DFT results

Formula  Symmetry  Method  Remark  Result
TiVMoN3  P3m1  SevenNet-0 (machine-learned potential)  -  unit-cell volume (Z = 1) 57.40 Å³
Fe2InO  I4_1/amd  CHGNet 0.3.0 (machine-learned potential)  not the ground state  unit-cell volume (16 atoms) 276.2 Å³
Ir5Ni7  P3m1  SevenNet-0 (machine-learned potential)  -  unit-cell volume 151.6 Å³; number of formula units Z 1; volume per atom 12.63 Å³
BiAl2AsO6  P-1  r2SCAN+rVV10  -  unit-cell volume 261.4 Å³; number of formula units Z 2
double perovskite Gd2NiMnO6  -  DFT-PBE  -  unit-cell volume 225.4 Å³; number of formula units Z 2; volume per atom 11.27 Å³
Cs2PdAs2  Cmcm  r2SCAN+rVV10  -  unit-cell volume (Z = 4) 663.0 Å³
CsCuS  P63/mmc  WC  -  unit-cell volume 146.7 Å³; number of atoms in the cell 6; volume per atom 24.44 Å³
MoS2  C2/m  DFT-PBE  -  unit-cell volume 263.4 Å³; number of atoms in the cell 12; volume per atom 21.95 Å³
FeCo5B2  P2_1  DFT-r2SCAN  -  unit-cell volume (16 atoms) 150.2 Å³
Ca4CuNi  Pmn2_1  PET-OMat-S (machine-learned potential)  -  unit-cell volume 350.9 Å³; number of atoms in the cell 12
CrAsO3  Pnma  r2SCAN+rVV10  -  unit-cell volume 208.2 Å³; number of atoms in the cell 20; volume per atom 10.41 Å³
ZrCo6Ge6  P6/mmm  DFT-PBE  -  unit-cell volume (13 atoms) 173.0 Å³; volume per atom 13.31 Å³